Simulation summary

Calculations on VAg5 (P2/m) with SOGGA yield a magnetic moment of 0.00 μB per formula unit.
With HSE03, we obtain for Ba2CoWO6 (Fm-3m) (remark: other calculations of this phase find no net moment) a magnetic moment of 3.0 μB per formula unit.
With r2SCAN+U, we obtain for hexagonal barium manganese oxide (BaMn3O4) (No. 186) a magnetic moment of 0.00 μB per formula unit.
With r²SCAN, we obtain for NiPd2Te2 (P21/m) a magnetic moment of 0.00 μB per formula unit.
Calculations on trigonal NiMnPI (No. 156) with GGA-PBEsol (remark: another spin order may be lower) yield a magnetic moment of 3.05 μB per formula unit.
Calculations on Ni5Os3Ta4Te8 (P1) with r2SCAN+rVV10 yield a magnetic moment of 0.00 μB per formula unit.
Calculations on BaAg2F8 (I422) with r²SCAN yield a magnetic moment of 0.00 μB per formula unit.
Calculations on monoclinic BaI2O6 (No. 15) with GGA-PBE yield a magnetic moment of 0.00 μB per formula unit.
With r²SCAN, we obtain for tetragonal In2Sc8Ba2Si2O3 (No. 139) a magnetic moment of 0.00 μB per formula unit.
Calculations on BiIrS (P213) with HSE yield a magnetic moment of 0.00 μB per formula unit.
With r²SCAN, we obtain for hexagonal La-Be-Ga compound LaBeGa (No. 187) a magnetic moment of 0.38 μB per formula unit.
With MS0, we obtain for orthorhombic Ti-Mn-Rh compound TiMnRh2 (No. 47) a magnetic moment of 0.00 μB per formula unit.